the study of adsorption in HSE06 (starting from r2SCAN+rVV10's structures) predicts that the (100) face of stibnite (antimony sulfide) has an energy of adsorption of CO from the Heyd–Scuseria–Ernzerhof (HSE06) functional of 0.01 eV.